Simulation summary

FeO6Sc3 in Pna21, No. 33
functional: hybrid DFT (HSE06)
total spin moment per formula unit: 0.00 μB

ZnAl2GeAs4 in I-42m
functional: r2SCAN+rVV10
total spin moment per formula unit: 0.00 μB

Al5InMn3 in P4/nmm, No. 129
functional: DFT (r2SCAN)
remark: the magnetic order is undecided
total spin moment per formula unit: 0.11 μB

AgSeO3 in Pnma
functional: DFT (r2SCAN)
total spin moment per formula unit: 1.0 μB

KCo2S2 in I4/mmm
functional: MS-PBEl
remark: other calculations of this phase find no net moment
total spin moment per formula unit: 4.65 μB

F48Mg8PoSi7 in R-3, No. 148
functional: hybrid DFT (HSE06)
total spin moment per formula unit: 0.00 μB

CoNiSi2W2 in C2/m, No. 12
functional: DFT (r2SCAN)
total spin moment per formula unit: 0.50 μB

LiOsV2 in Fm-3m, No. 225
functional: DFT (r2SCAN)
total spin moment per formula unit: 0.00 μB

LaSb2 in Cmce, No. 64
functional: DFT (PBE)
total spin moment per formula unit: 0.00 μB

K3O8P2V in P-3m1, No. 164
functional: r2SCAN+U
total spin moment per formula unit: 0.00 μB

AuBa5O12V3 in P63/m, No. 176
functional: r2SCAN+U
total spin moment per formula unit: 0.00 μB

Bi2Li3Pr in P-3m1, No. 164
functional: PBEsol+SOC
remark: other calculations of this phase find no net moment
total spin moment per formula unit: 2.08 μB

NiO3Zn2 in P-3m1, No. 164
functional: DFT (r2SCAN)
remark: other calculations of this phase find no net moment
total spin moment per formula unit: 2.00 μB

BaCu9MnP4 in C2/m, No. 12
functional: DFT (PBE)
total spin moment per formula unit: 0.00 μB

ScSiTi in P4/nmm, No. 129
functional: DFT (r2SCAN)
remark: the magnetic order is undecided
total spin moment per formula unit: 0.50 μB

Ba2BiO6V in Cmc21, No. 36
functional: r2SCANh
total spin moment per formula unit: 0.00 μB

AsGa2Sb in I-42d, No. 122
functional: HSEsol
total spin moment per formula unit: 0.00 μB

IrPTi in Pnma, No. 62
functional: DFT (PBE)
total spin moment per formula unit: 0.00 μB

EuLiSb in Pnma, No. 62
functional: DFT (PBE)
total spin moment per formula unit: 7.00 μB

IrNi2Rh2 in C2/m, No. 12
functional: DFT (LDA)
total spin moment per formula unit: 0.00 μB

Al5CuNi2 in R3m, No. 160
functional: DFT (r2SCAN)
total spin moment per formula unit: 0.00 μB

Al2CrLi2O8Sb in Cm, No. 8
functional: r2SCAN+U
total spin moment per formula unit: 0.00 μB

BrHfN in Pmmn, No. 59
functional: DFT (r2SCAN)
total spin moment per formula unit: 0.00 μB

AgCuMnS4Si in I-4, No. 82
functional: DFT (r2SCAN)
remark: another spin order may be lower
total spin moment per formula unit: 5.00 μB

Hf2WV2Se10 in P-3m1
functional: hybrid DFT (HSE06)
remark: another spin order may be lower
total spin moment per formula unit: 1.94 μB

CrWN2 in P-6m2
functional: rSCAN
remark: doubtful; another spin order may be lower
total spin moment per formula unit: 1.74 μB

ClMg16S15 in I-43m, No. 217
functional: r2SCANh
total spin moment per formula unit: 0.00 μB

monoclinic Ni3Ta
functional: PBE+D3
total spin moment per formula unit: 0.00 μB

Mn2O6SnZr in R3, No. 146
functional: DFT (LDA)
total spin moment per formula unit: 0.00 μB

C2InTi3 MAX phase
functional: DFT (r2SCAN)
total spin moment per formula unit: 0.00 μB

MgMn4S3Se2 in R3m, No. 160
functional: DFT (r2SCAN)
remark: not the ground state
total spin moment per formula unit: 20.0 μB

YPd2Sn in Fm-3m
functional: DFT (r2SCAN)
total spin moment per formula unit: 0.00 μB